First-principles data

Formula	Space group	Functional	Computed bandgap [eV]
LiVF$_{4}$ (lithium vanadium fluoride)	P2$_{1}$/c, No. 14	r2SCAN+U	1.80